Simulation summary

When IrNiSr2O6 in Fm-3m is calculated with r2SCAN+U, the band gap pressure coefficient is 0.5 meV/GPa, the computed band gap volume deformation potential is -0.08 eV, the computed logarithmic volume derivative of the minimum direct bandgap is 0.34 eV, the volume scaling exponent of the magnetic moment is 0.07 and the bulk modulus under hydrostatic loading is 154 GPa.

When MnCoMg14O16 in P4/mmm is calculated with r2SCAN+U, the band gap pressure coefficient is -21.5 meV/GPa, the computed band gap volume deformation potential is 3.60 eV, the volume scaling exponent of the magnetic moment is 0.04 and the bulk modulus under hydrostatic loading is 168 GPa.

We ran r2SCAN+rVV10 on SrCaMgSbAs in Cmc21 and found that its band gap pressure coefficient is -24.3 meV/GPa, its computed band gap volume deformation potential is 1.03 eV, its computed logarithmic volume derivative of the minimum direct bandgap is 0.82 eV and its bulk modulus under hydrostatic loading is 42.3 GPa.

When GaIn2F5 in C2/c is calculated with r2SCAN+rVV10, the band gap pressure coefficient is -212 meV/GPa, the computed band gap volume deformation potential is 4.25 eV, the computed logarithmic volume derivative of the minimum direct bandgap is 3.03 eV and the bulk modulus under hydrostatic loading is 20.0 GPa.